First-principles data

Formula, Space group, Case, Functional, Remark, Result
MnIn5Br8, #160, -, r²SCAN+U+rVV10, -, centroid of the occupied Br 4p PDOS (E_VBM = 0) -2.84 eV
K4Eu2UGe4O16, #2, -, DFT (r2SCAN), -, formation energy per atom -2.4 eV/atom
Ta2W3, #123, "substitutional Ti impurity at the W site (site 3 of 4), 1 in 24", DFT (r2SCAN), -, N(E) within ~0.4 eV of EF 0.650 states/eV per atom
ordered InP0.75As0.25, #160, -, DFT (LDA), -, formation energy per atom -0.2 eV/atom
Ti2Ru3Ge, #65, -, DFT (r2SCAN), -, shear modulus G 125 GPa; Young's modulus (Y) 319 GPa; Poisson ratio (ν) 0.28; crystallographic density Dx 9.29 g/cm3; inverse volume compressibility 238 GPa; elastic anisotropy (universal index) 0.11
Sr3GaHO4, #140, -, hybrid DFT (HSE06), -, theoretical smallest direct gap 5.73 eV; theoretical SOC-corrected band gap 5.73 eV
C26H22N4O4, #2, -, DFT (r2SCAN), -, "bandgap (r2SCAN, SOC not included) 2.22 eV"
TlPt2Se3, P-3m1, "interstitial H, in the growth that favours it most", r²SCAN with HSE06 band edges, -, defect formation energy at mid-gap 1.80 eV
La2PN, #13, -, r²SCAN shifted to the HSE06 gap, -, theoretical onset energy in excess of the band gap Eg 0.05 eV; direct optical absorption onset E_onset at 10 μm⁻¹ 1.73 eV; direct-transition absorption coefficient α(589 nm) 19 per μm; theoretical maximum power conversion efficiency of a 0.5 μm thick solar cell from direct absorption 26.5 %
HfIrSb, #216, on the lattice of TiIrSb, DD-RSH-CAM, -, theoretical minimum direct band gap 2.405 eV
"interface of AlxGa1−xAs (x = 0.8125) with InxGa1−xP (x = 0.3125), (001) orientation, at the in-plane lattice constant of Al0.1875Ga0.8125As", -, -, HSE06 + spin-orbit coupling, -, conduction band offset ΔEc (positive if lower in the first layer) 0.036 eV; valence band offset ΔEv (positive if lower in the second layer) -0.054 eV; theoretical Eg(first layer) 1.972 eV; theoretical Eg(second layer) 1.953 eV
Ir2NiCuAl6, #38, -, hybrid DFT (HSE06), -, N(E) within ~0.2 eV of EF 0.246 states/eV per atom
C20H28N2O4, #2, -, r²SCAN+rVV10, -, mean atomic volume 8 Å³/atom
Tm3Sb5O12, #217, -, DFT (r2SCAN), 4f levels left out, theoretical smallest direct gap 3.62 eV
RhZn3As3, #4, -, r²SCAN+rVV10, -, mean atomic volume 19 Å³/atom
NaTiVCl6, C2/c, -, hybrid DFT (HSE06), -, theoretical smallest direct gap 2.31 eV